Computed values

We ran MACE-MPA-0 (machine-learned potential) on LaLuScAlO6 (R3) and found that its volume of the unit cell (hexagonal axes) is 388.1 Å³ and its number of formula units Z is 3.
We ran r2SCAN meta-GGA on tetragonal MgAg$_2$SnTe$_4$ (#111) and found that its unit cell volume (Z = 1) is 268.9 Å³.
When rhombohedral Ba$_4$Pt$_5$Si$_3$ (#146) is calculated with DFT (PBE), the unit cell volume (hexagonal axes) is 931.0 Å³ and the number of formula units Z is 3.
When Ba7MnRu16O48 (P31m) is calculated with r2SCAN meta-GGA, the volume of the conventional unit cell (Z = 1) is 1067 Å³.
When orthorhombic Mg$_2$HgF$_6$ (#62) is calculated with r2SCAN meta-GGA, the volume of the unit cell is 434.9 Å³, the number of atoms in the cell is 36 and the volume per atom is 12.08 Å³.
We ran r2SCAN meta-GGA on trigonal SrMgNi$_2$Si$_2$ (#164) and found that its unit cell volume (Z = 1) is 104.8 Å³.
We ran PET-OMAD-S+D3(BJ) (machine-learned potential) on hexaiodobenzene (C$_6$I$_6$) and found that its conventional cell volume is 536.5 Å³ and its number of atoms in the cell is 24.
We ran MACE-MPA-0 (machine-learned potential) on orthorhombic YCrO$_3$ (remark: not the ground state) and found that its unit-cell volume is 229.3 Å³ and its number of atoms in the cell is 20.
When monoclinic RbO$_2$F$_2$ (#12) is calculated with DFT (PBEsol), the cell volume is 204.2 Å³ and the number of formula units Z is 2.
When triclinic Cu$_5$AuGe$_5$BO$_{18}$ (#1) is calculated with r2SCAN+U, the unit cell volume is 491.4 Å³ and the number of atoms in the cell is 30.
We ran r2SCAN meta-GGA on monoclinic SrZnAl$_2$S$_5$ (#12) and found that its cell volume V is 862.9 Å³ and its number of atoms in the cell is 36.
We ran r2SCAN meta-GGA on UMgPd6 (P4/mmm) and found that its cell volume (8 atoms) is 130.8 Å³ and its volume per atom is 16.35 Å³.
When tetragonal KNb$_4$O$_5$F (#123) is calculated with DFT (PBE), the volume of the unit cell (11 atoms) is 148.3 Å³.
We ran r2SCAN+U on monoclinic BeNiGe$_2$O$_6$ (#15) and found that its conventional cell volume is 432.8 Å³ and its number of atoms in the cell is 40.
We ran r2SCAN meta-GGA on triclinic CaZn$_2$Ti$_8$O$_{19}$ (#1) and found that its cell volume is 651.6 Å³, its number of atoms in the cell is 60 and its volume per atom is 10.86 Å³.
When orthorhombic Ta$_2$NbC$_3$ (#63) is calculated with MACE-MPA-0 (machine-learned potential), the unit cell volume (Z = 4) is 270.5 Å³.